Calculated properties

With r2SCAN+rVV10, we obtain for NaBaInTe2 in P3m1 a calculated band-gap energy of 1.50 eV.